[PBEsol] monoclinic intermetallic FePt2Ni4 (C2/m): volume of the unit cell (Z = 2) = 168.8 Å³
[r²SCAN] rhombohedral RbEuSe2 (rubidium europium selenide) (R-3m): volume of the unit cell (hexagonal axes, 12 atoms) = 392.2 Å³, volume per atom = 32.68 Å³
[LDA] YRu2BP (Cmcm): unit cell volume (Z = 4) = 289.9 Å³
[r²SCAN+rVV10] Sc4PtNi2Al (R-3m): unit cell volume (hexagonal axes, 24 atoms) = 409.0 Å³
[r²SCAN] Na2CO3 (Pmmn): unit cell volume = 156.2 Å³, number of formula units Z = 2
[r²SCAN] BaFeCoAs2 (I-4m2): unit cell volume = 207.6 Å³, number of formula units Z = 2
[PET-OMAD-S+D3(BJ) (machine-learned potential)] HgZnSeTe (R3m): conventional cell volume (hexagonal axes) = 327.6 Å³, number of formula units Z = 3
[r²SCAN+rVV10] monoclinic AgCaHg2O6SrY (P21/m): unit cell volume (Z = 2) = 404.2 Å³
[r²SCAN+rVV10] tetragonal Ag2HgSnTe4 (silver mercury tin telluride) (I-42m): volume of the conventional unit cell = 533.1 Å³, number of atoms in the cell = 16, volume per atom = 33.32 Å³
[LDA] chalcopyrite zinc silicon diarsenide: unit cell volume (16 atoms) = 333.9 Å³
[r²SCAN] monoclinic Cs3GaWO6 (cesium gallium tungsten oxide) (P2): unit cell volume = 964.5 Å³, number of formula units Z = 4, volume per atom = 21.92 Å³
[LDA] hexagonal ZrMo2N3 (zirconium molybdenum nitride) (P6322): cell volume V (Z = 2) = 124.2 Å³, volume per atom = 10.35 Å³